First-principles data

F6KRu in P312 by PBEsol (remark: doubtful) => m_h* (harmonic average over directions) 8.067 m0
CaKNaSn in F-43m by PBEsol => m_h* (harmonic average over directions) 0.286 m0, VRH shear modulus G 16.12 GPa, VRH Young's modulus 38.95 GPa, C11 39.68 GPa, C12 13.52 GPa
InGaAl4As6 in P3m1 by PBEsol => m_h* (harmonic average over directions) 0.226 m0, VRH shear modulus G 35.99 GPa, VRH Young's modulus 91.85 GPa, C11 120.7 GPa, C12 47.22 GPa
B6As5Sb in Pm by r2SCAN => m_h* (harmonic average over directions) 0.228 m0, median ħω of optical transitions 5.764 eV
In4O8Si in C2/m, under 12 GPa pressure by PBEsol (remark: doubtful) => m_h* (harmonic average over directions) 3.538 m0
CuSbS2 in R3m by LDA => m_h* (harmonic average over directions) 0.250 m0
Br6CaPb2 in R-3m by optB88-vdW => m_h* (harmonic average over directions) 0.809 m0, VRH shear modulus G 8.35 GPa, VRH Young's modulus 21.76 GPa, C11 34.30 GPa, C12 12.09 GPa
NiO4PbRb2 in P2/m by r2SCAN (remark: doubtful) => m_h* (harmonic average over directions) 1.455 m0
lithium niobate-type MgO3Ti by HLE17 => m_h* (harmonic average over directions) 2.199 m0
AlGa3PSb3 in Cm by mBEEF => m_h* (harmonic average over directions) 0.112 m0
Al3BP3Sb in Amm2 by TASK => m_h* (harmonic average over directions) 0.268 m0
FTeY in P63/mmc by EV93 => m_h* (harmonic average over directions) 0.331 m0
Ca2ClN in R-3m by TPSS (remark: doubtful) => m_h* (harmonic average over directions) 2.437 m0
Ac4I2N2SeTe in Cm by mBEEF => m_h* (harmonic average over directions) 1.841 m0
CsF3Ge in P21/m by PBEsol (remark: doubtful: two programs disagree under PBEsol) => m_h* (harmonic average over directions) 1.814 m0
S4SeZn5 in Imm2 by r2SCAN => m_h* (harmonic average over directions) 0.422 m0
S2SeSnZn2 in P3m1 by LDA => m_h* (harmonic average over directions) 0.259 m0
BiBr6LiNa2 in R3 by PBEsol => m_h* (harmonic average over directions) 2.680 m0, VRH shear modulus G 6.33 GPa, VRH Young's modulus 15.97 GPa, C11 25.28 GPa, C12 8.84 GPa
KLaSn2O6 in P4/mmm, -1.2% uniaxial strain along [100] by PBEsol (remark: doubtful) => m_h* (harmonic average over directions) 1.972 m0
AgGaO8SSe in Cm by r2SCAN (remark: doubtful) => m_h* (harmonic average over directions) 4.063 m0
Y2CBrCl in Cm, Cm order by LDA (remark: doubtful) => m_h* (harmonic average over directions) 1.008 m0
K2Ga2S2TeSe in Pm by PBEsol (remark: doubtful) => m_h* (harmonic average over directions) 0.793 m0
CsCuSe2Zn in Cmme by PBEsol => m_h* (harmonic average over directions) 1.028 m0, VRH shear modulus G 11.28 GPa, VRH Young's modulus 29.18 GPa, VRH Poisson's ratio 0.293, polycrystalline longitudinal elastic wave velocity v_l 2.701 km/s
H4PtSr2 in I4/mmm by LDA => m_h* (harmonic average over directions) 0.569 m0